Computed values

P6/mmm TaB2(0001) on Fm-3m Yb(100) was studied in r²SCAN+rVV10, where its work of separation equals 3.43 J/m² and its shortest distance across equals 2.54 Å. a SrNbO$_{3}$(100) [Pnma]/RbLaSe$_{2}$(10$\bar{1}$4) [R$\bar{3}$m] stack was studied in r²SCAN+rVV10 (remark: this method failed a lab check: work of separation), where its work of separation equals 0.867 J/m². Within r²SCAN+rVV10, a MgAl$_{2}$O$_{4}$(110) [Fd$\bar{3}$m]/LaLuO$_{3}$(100) [Pnma] stack is found to have a work of separation of 2.80 J/m², a shortest distance across of 1.79 Å and an interface dipole of 0.85 eV. Within r²SCAN+rVV10, a Bi$_{2}$Te$_{2}$S(0001) [R$\bar{3}$m]/GeSe(001) [Pnma] stack is found to have a work of separation of 0.239 J/m² and a shortest distance across of 3.24 Å. Within r²SCAN+rVV10, Fm-3m CeO2(110) on Pnma MoO3(100) is found to have a work of separation of 0.44 J/m², a shortest distance across of 2.58 Å and an interface dipole of -1.26 eV. Within r²SCAN+rVV10, a MgGeP$_{2}$(001) [I$\bar{4}$2d]/Sb$_{2}$S$_{3}$(100) [Pnma] stack is found to have a work of separation of 0.743 J/m², a shortest distance across of 2.12 Å and an interface dipole of 0.351 eV. an InAs(111)A [F$\bar{4}$3m]/Na$_{2}$Se(111) [Fm$\bar{3}$m] stack, lattice match 2 was studied in r²SCAN+rVV10, where its work of separation equals 0.528 J/m², its shortest distance across equals 2.88 Å and its interface dipole equals 1.69 eV. Within r²SCAN+rVV10, a NbGa$_{3}$(112) [I4/mmm]/Ti$_{5}$Si$_{3}$(10$\bar{1}$0) [P6$_{3}$/mcm] stack is found to have a work of separation of 3.64 J/m², a shortest distance across of 2.49 Å and a contact potential of 0.734 eV. a NbSe$_{2}$(0001) [P6$_{3}$/mmc]/SiO$_{2}$(001) [P4$_{1}$2$_{1}$2] stack was studied in r²SCAN+rVV10 (remark: this method failed a lab check: work of separation), where its work of separation equals 0.68 J/m². I-42d AgAlSe2(101) on P63/mmc WSe2(0001) was studied in r²SCAN+rVV10, where its work of separation equals 0.267 J/m², its shortest distance across equals 3.02 Å and its interface dipole equals 0.244 eV. Within r²SCAN+rVV10, a ZrSi$_{2}$(010) [Cmcm]/In(001) [I4/mmm] stack is found to have a work of separation of 2.11 J/m² and a shortest distance across of 2.71 Å. a HfSi(210) [Pnma]/Ga$_{2}$O$_{3}$(01$\bar{1}$2) [R$\bar{3}$c] stack was studied in r²SCAN+rVV10 (remark: this method failed a lab check: work of separation), where its work of separation equals 1.91 J/m². Within r²SCAN+rVV10, Fd-3m C(100) on Ibam Ba2ZnSb2(010) is found to have a work of separation of 1.04 J/m², a shortest distance across of 2.26 Å and an interface dipole of 2.59 eV. a CuBS$_{2}$(101) [I$\bar{4}$2d]/Ga$_{2}$O$_{3}$(01$\bar{1}$2) [R$\bar{3}$c] stack was studied in r²SCAN+rVV10, where its work of separation equals 0.94 J/m², its shortest distance across equals 1.35 Å and its interface dipole equals 0.68 eV. Within r²SCAN+rVV10, a Nb$_{2}$Se(001) [C2/m]/NaTmS$_{2}$(10$\bar{1}$4) [R$\bar{3}$m] stack (remark: this method failed a lab check: work of separation) is found to have a work of separation of 0.64 J/m². P63/mmc Mo2GaC(10-10) on Fm-3m NdTe(100) was studied in r²SCAN+rVV10, where its work of separation equals 1.33 J/m², its shortest distance across equals 2.54 Å and its contact potential equals 1.11 eV. I4/mcm CuAl2(110) on Pm-3m YB6(111) was studied in r²SCAN+rVV10, where its work of separation equals 1.80 J/m², its shortest distance across equals 2.16 Å and its contact potential equals 0.385 eV. a PtSb(10$\bar{1}$1) [P6$_{3}$/mmc]/ZnTe(110) [F$\bar{4}$3m] stack was studied in r²SCAN+rVV10 (remark: this method failed a lab check: work of separation), where its work of separation equals 0.95 J/m². Within r²SCAN+rVV10, a Ca$_{2}$Nb$_{2}$O$_{7}$(110) [Fd$\bar{3}$m]/PbS(110) [Fm$\bar{3}$m] stack is found to have a work of separation of 0.52 J/m², a shortest distance across of 2.24 Å and an interface dipole of -0.99 eV. Within r²SCAN+rVV10, a Rh(111) [Fm$\bar{3}$m]/HfS$_{2}$(0001) [P$\bar{3}$m1] stack (remark: this method failed a lab check: work of separation) is found to have a work of separation of 1.48 J/m². Within r²SCAN+rVV10, an AlAs(110) [F$\bar{4}$3m]/InGaP$_{2}$(100) [P$\bar{4}$m2] [zincblende (110)] stack, lattice match 2 is found to have a work of separation of 1.96 J/m², a shortest distance across of 2.36 Å and an interface dipole of -0.22 eV. Within r²SCAN+rVV10, an Al(111) [Fm$\bar{3}$m]/Tb(10$\bar{1}$0) [P6$_{3}$/mmc] stack is found to have a work of separation of 2.48 J/m², a shortest distance across of 2.80 Å and a contact potential of 0.727 eV. R-3m RbLuO2(0001) on R-3 CrGeTe3(0001) was studied in r²SCAN+rVV10, where its work of separation equals 0.382 J/m², its shortest distance across equals 3.78 Å and its interface dipole equals -3.32 eV. Within r²SCAN+rVV10, a MoO$_{3}$(100) [Pnma]/Ba$_{3}$In$_{2}$O$_{6}$(001) [I4/mmm] stack is found to have a work of separation of 0.490 J/m², a shortest distance across of 2.76 Å and an interface dipole of 2.60 eV.